We ran r²SCAN with HSE06 band edges on a native O interstitial (O_i) in magnesium aluminate (MgAl2O4) (space group Cmcm) (remark: further charges may be stable) and found that its (0/-) charge transition level above the VBM is 4.27 eV, its (0/-) charge transition level below the CBM is 2.85 eV, its (-/2-) charge transition level above the VBM is 5.59 eV and its (-/2-) charge transition level below the CBM is 1.53 eV.
When Ti2Ag5 (space group I4/mmm) is calculated with WC (remark: doubtful: it includes the strain energy of another functional's geometry), the ΔHf is -0.04 eV/atom.
When Zr5Ge3 (space group P6_3/mcm) is calculated with PBEsol, the ΔHf is -0.88 eV/atom.
When γ′-GaSe (space group R-3m) (at 300 K) is calculated with r²SCAN+rVV10, the median vg (heat carriers, lowest-κ direction) is 1.1 km s⁻¹ and the median lifetime of heat-carrying phonons along the direction of lowest thermal conductivity is 94 ps.
We ran r²SCAN+U on NiGa2TeO6 (space group C2/c) and found that its mean onsite force constant of the nickel atoms is 184 N/m, its mean onsite force constant of the gallium atoms is 355 N/m, its mean onsite force constant of the tellurium atoms is 345 N/m and its mean onsite force constant of the oxygen atoms is 228 N/m.
We ran r2SCAN on KCrH4 (space group P-1) and found that its E_hull is 9 meV per atom, its cohesive energy is 2.46 eV/atom and its mass density is 2.03 g cm⁻³.
When Sc4GaAsSe2 (space group P2/m) is calculated with r2SCAN, the volume per atom is 20.7 A^3/atom.
When K2CdTiO4 (space group I-4) (+3.38% shear strain between [001] and [110]) is calculated with mBEEF, the CBM effective mass is 0.73 m0.
When calcio-olivine (dicalcium silicate) is calculated with r2SCAN, the DOS effective mass md* of the conduction band is 0.59 m0, the Nc at room temperature is 1.1e+19 cm^-3, the energy difference between the first and second conduction bands is 0.88 eV, the mh* is 4.4 m0, the hole density-of-states effective mass is 7.3 m0 and the effective density of states at the valence band edge at room temperature is 5e+20 cm^-3.
When Ta2RhAu (space group Pmmm) is calculated with r2SCAN, the N(EF) is 0.63 per eV per atom.
We ran HSE06 on the (10-10) surface of MgCdZnS3 (space group P63mc) (10.3 Å film) and found that its surface ionisation energy is 4.86 eV.
We ran r²SCAN+rVV10 shifted to the HSE06 gap on CaY2Se2S2 (space group P2/m) and found that its RI (λ = 589 nm, ⊥ ab plane) is 2.44, its index of refraction for b-polarized light (589 nm) is 2.53 and its refractive index along the a axis at 589 nm is 2.54.
We ran HSE06 on CaCu2GaF8 (space group C2/m) and found that its maximum absolute local magnetic moment on Cu (atomic-sphere integration) is 0.44 Bohr magnetons.
We ran r2SCAN on a random alloy of ScCo0.5Pt0.5Si (space group Pnma) and found that its ΔH_mix is 20.2 meV per atom, its alloy interaction parameter is 0.242 eV per shared site, its mass density is 7.12 g cm⁻³ and its relative volume deviation from Vegard's law is 0.3 %.
We ran r2SCAN on Ti4GeC3 (space group P63/mmc) (remark: metallic, and in good metals electrons carry most of the heat) and found that its κe (Wiedemann–Franz, 300 K) is 36 W m-1 K-1, its B/G is 1.32, its vl is 8.73 km s⁻¹, its transverse acoustic velocity is 5.36 km s⁻¹, its average speed of sound is 5.92 km s⁻¹, its T_Debye is 775 K and its amorphous limit of the lattice thermal conductivity is 2.1 W m-1 K-1.
When C12H19O4P (space group P2_1) is calculated with r²SCAN+rVV10, the E_hull is 85 meV per atom, the cohesive energy is 4.64 eV/atom and the mass density is 1.33 g cm⁻³.